{"formula": "Li2BaIrCl8", "sg": "P-1", "xc": "r²SCAN+rVV10 shifted to the HSE06 gap", "static refractive index n(0)": 2.09, "optical permittivity ε_opt": 4.38, "double refraction at long wavelengths": 0.361, "Δn(589 nm)": 1.053, "E_onset (direct absorption, α = 1/μm) [eV]": 1.51, "calculated absorption threshold measured from the band-gap energy [eV]": 0.03}
{"formula": "AsCd2P3Sn2", "sg": "C2", "case": "V_Cd defect, in the growth that favours it most", "xc": "r²SCAN+rVV10 with HSE06 band edges", "remark": "further charges may be stable", "E_form at the VBM (q = 0) [eV]": 2.17, "E_form at the VBM (q = -2) [eV]": 3.08}
{"formula": "CuIr5Zr6", "sg": "Immm", "xc": "r2SCAN meta-GGA", "ΔE_f [eV/atom]": -0.8}
{"formula": "GeO8P2Pb", "sg": "C2/m", "xc": "r2SCAN meta-GGA", "4p orbital population per Ge atom (occupied states)": 1.0, "DOS-weighted average of E − E_VBM over occupied Ge 4p states [eV]": -6.70, "3p orbital population per P atom (occupied states)": 1.1, "DOS-weighted average of E − E_VBM over occupied P 3p states [eV]": -5.25, "2p orbital population per O atom (occupied states)": 5.0, "DOS-weighted average of E − E_VBM over occupied O 2p states [eV]": -2.92}
{"formula": "Ca3In4Mg7", "sg": "C2/m", "xc": "r2SCAN meta-GGA", "remark": "metallic, and in good metals electrons carry most of the heat", "ratio of bulk modulus to shear modulus": 1.81, "P-wave velocity V_P [km s⁻¹]": 4.41, "transverse wave speed c_T [km s⁻¹]": 2.49, "average acoustic velocity [km s⁻¹]": 2.77, "Debye temperature θ_D [K]": 278, "minimum lattice contribution to the thermal conductivity [W m-1 K-1]": 0.60}
{"formula": "La2NiZn", "sg": "Amm2", "case": "+3% biaxial strain in the (001) plane, other dimensions held", "xc": "PET-OMat-S (machine-learned potential)", "remark": "without LO-TO splitting", "highest-frequency Γ mode without LO–TO splitting [1/cm]": 153}
{"formula": "MgInCrS4", "sg": "Imma", "xc": "r2SCAN meta-GGA", "volume per atom [A^3/atom]": 21}
{"formula": "MnPd8Pt2", "sg": "C2/m", "xc": "r2SCAN meta-GGA", "μ_0M_s [T]": 0.50, "spin polarization P at the Fermi energy [%]": -35}
{"formula": "Cl6Li2Se", "sg": "R-3", "xc": "HSE06 hybrid DFT", "calculated minimum direct energy gap [eV]": 3.92, "calculated SOC-corrected band gap [eV]": 3.72, "calculated direct gap E_g,dir with spin-orbit coupling included [eV]": 3.82}
{"formula": "BeCs2S4V", "sg": "Fddd", "xc": "r²SCAN+rVV10", "highest S NQR frequency [MHz]": 1.92}
{"formula": "Ga4S7Sr", "sg": "Pmn21", "case": "at 600 K", "xc": "r2SCAN meta-GGA", "phonon frequency below which 50% of the heat is carried for a grain size of 100 nm [1/cm]": 32, "phonon frequency below which 90% of the heat is carried for a grain size of 100 nm [1/cm]": 165}
{"formula": "Mo2SSe7W2", "sg": "Cm", "case": "-1.5% uniaxial strain along [001]", "xc": "rVV10", "remark": "without LO-TO splitting", "highest-frequency Γ mode without LO–TO splitting [1/cm]": 386}
{"formula": "Th6CCl15", "sg": "Im-3m", "xc": "r²SCAN+rVV10", "average volume of thorium atoms by Bader partitioning [Å3]": 21.9, "average volume of carbon atoms by Bader partitioning [Å3]": 18.0, "average volume of chlorine atoms by Bader partitioning [Å3]": 32.1}
{"formula": "Mg2O7Te2", "sg": "Cm", "case": "V_O defect, site 4b at 0.39 0.19 0.68", "xc": "r²SCAN with HSE06 band edges", "remark": "further charges may be stable; From another starting structure this defect rearranged the whole cell, so a lower form exists, its energies are upper limits, and its levels may be wrong", "ZPL of the conduction-band-to-defect transition (initial charge state +2) [eV]": 2.25, "reorganisation energy λ for electron capture by a centre of charge +2 [eV]": 1.43, "mean phonon energy ħω for electron capture at q = +2 [meV]": 40, "lower-bound Huang-Rhys factor for capture of an electron by the defect with charge +2": 35.5, "classical energy barrier to non-radiative electron capture by the defect in charge state +2 [eV]": 0.12, "luminescence peak if a centre of charge +2 captures an electron radiatively [eV]": 0.82}
{"formula": "O4TaTi", "sg": "P21/c", "xc": "r²SCAN+U", "magnetization M [Bohr magnetons per atom]": 0.0}
{"formula": "In2GaAlP4", "sg": "I-4", "xc": "r2SCAN meta-GGA", "lattice parameter a [angstrom]": 5.691, "length of lattice vector c [angstrom]": 11.30, "mass density [g cm⁻³]": 4.085, "⟨d_NN⟩ [angstrom]": 2.417, "average distance d_avg from P to the 4 nearest atoms [angstrom]": 2.462}
{"formula": "Hf4NiGa", "sg": "I422", "xc": "DFT (PBEsol)", "volume per atom [A^3/atom]": 18}
{"formula": "AsS2", "sg": "P21", "case": "S 2p core level, reference: 2H-TaS2, in space group 194", "xc": "r2SCAN meta-GGA", "binding energy relative to the valence band maximum [eV]": 161.64, "ΔBE [eV]": 0.83, "ΔBE (initial-state contribution) [eV]": 0.42, "final-state screening contribution to the chemical shift [eV]": 0.41}
{"formula": "SmNiGa2", "sg": "Cmmm", "xc": "r2SCAN meta-GGA", "ΔE_f [eV/atom]": -0.7}
{"formula": "C18H12N2O2Pt", "sg": "P21/c", "xc": "r²SCAN+rVV10", "calculated VBM–CBM gap [eV]": 1.5}
{"formula": "H3STl", "sg": "Pmc21", "xc": "r²SCAN+rVV10", "volume per atom [A^3/atom]": 19}
{"formula": "SrZnSnSe4", "sg": "Fdd2", "xc": "r2SCAN meta-GGA", "bulk modulus K [GPa]": 34}
{"formula": "C8H6Br2Cl2CuN4(011) surface", "sg": "P21/c", "case": "terminated by Cl over N, a half layer of C2H2, C, Cl and C", "xc": "r²SCAN+rVV10", "perpendicular relaxation of the outermost chlorine atoms away from the slab's central plane [angstrom]": -0.10}
{"formula": "Ba2CuO8PtY2", "sg": "Pnma", "xc": "r2SCAN meta-GGA", "root-mean-square displacement of copper atoms along a at 298 K [angstrom]": 0.078, "root mean square displacement (RMSD) of Cu along the crystallographic b axis at 298 K [angstrom]": 0.064, "root mean square atomic displacement (Cu, ∥ c, 298 K) [angstrom]": 0.065, "root-mean-square displacement of platinum atoms along a at 298 K [angstrom]": 0.053, "root mean square displacement (RMSD) of Pt along the crystallographic b axis at 298 K [angstrom]": 0.054, "root mean square atomic displacement (Pt, ∥ c, 298 K) [angstrom]": 0.053}